## WMo2O6 in P-31m
r2SCAN+U results
volume of the conventional unit cell: 101.5 Å³
number of atoms in the cell: 9

## Rb2Pb3I8 in C2/m
r2SCAN+rVV10 results
volume of the conventional unit cell (26 atoms): 1259 Å³
volume per atom: 48.41 Å³

## monoclinic silver thallium telluride AgTlTe2 in No. 12
r2SCAN results
volume of the conventional unit cell: 227.1 Å³
number of formula units Z: 2

## trigonal scandium tungsten copper carbide ScWCu2C in No. 143
r2SCAN results
volume of the conventional unit cell (60 atoms): 789.0 Å³
volume per atom: 13.15 Å³

## Ga4AlBN4Bi2 in Cm
PBEsol results
volume of the conventional unit cell: 385.2 Å³
number of formula units Z: 2

## trigonal cesium lithium uranium oxide Cs2Li4UO6 in No. 164
HSE06 results
volume of the conventional unit cell (Z = 1): 191.5 Å³

## 2H-Ag
PET-OMAD-S (machine-learned potential) results
volume of the conventional unit cell (2 atoms): 33.28 Å³

## tetragonal cesium iron iodide CsFeI4 in No. 82
r2SCAN+U+rVV10 results
volume of the conventional unit cell (Z = 2): 511.6 Å³

## trigonal Sn4Zn4Se7Te in No. 156
PBEsol results
volume of the conventional unit cell: 457.5 Å³
number of formula units Z: 1

## BaZnOSe in Pm
PET-MAD-S 1.6 (machine-learned potential) results
volume of the conventional unit cell (Z = 4): 358.0 Å³

## orthorhombic intermetallic YScAg3 in No. 63
PET-MAD-S 1.6 (machine-learned potential) results
volume of the conventional unit cell: 417.3 Å³
number of atoms in the cell: 20

## orthorhombic strontium yttrium gallium oxide SrYGa3O7 in No. 35
r2SCAN+rVV10 results
volume of the conventional unit cell (48 atoms): 651.4 Å³
volume per atom: 13.57 Å³

## CuWO3 in Pm-3m
PBE results
volume of the conventional unit cell: 58.36 Å³
number of formula units Z: 1

## RaBa2Ac2Sb2Se2S in R3m
r2SCAN+rVV10 results
volume of the conventional unit cell (hexagonal axes, Z = 3): 1120 Å³

## tetragonal chromium molybdenum oxide CrMoO6 in No. 123
r2SCAN results
volume of the conventional unit cell (8 atoms): 101.7 Å³

## Ni5Si3 in Pbam
PBE results
volume of the conventional unit cell: 177.0 Å³
number of atoms in the cell: 16
volume per atom: 11.06 Å³

## monoclinic BaGa2GeTe5 in No. 7
r2SCAN results
volume of the conventional unit cell (18 atoms): 635.8 Å³

## orthorhombic intermetallic Y6CuAl5 in No. 65
r2SCAN results
volume of the conventional unit cell (24 atoms): 554.6 Å³

## orthorhombic lithium beryllium fluoride Li2BeF4 in No. 31
r2SCAN results
volume of the conventional unit cell: 142.9 Å³
number of formula units Z: 2

## orthorhombic titanium niobium silicide TiNbSi2 in No. 47
LDA results
volume of the conventional unit cell: 58.33 Å³
number of atoms in the cell: 4

## tetragonal ordered Mg0.5Cd0.5Se in No. 115
r2SCAN results
volume of the conventional unit cell (4 atoms): 110.1 Å³

## orthorhombic Sn2Si5C in No. 35
HSE12s results
volume of the conventional unit cell (16 atoms): 323.2 Å³
volume per atom: 20.20 Å³

## FeCo3H in I4mm
r2SCAN results
volume of the conventional unit cell: 91.90 Å³
number of formula units Z: 2

## Ge3Sn3N8 in R-3m
PBEsol results
volume of the conventional unit cell (hexagonal axes): 487.7 Å³
number of formula units Z: 3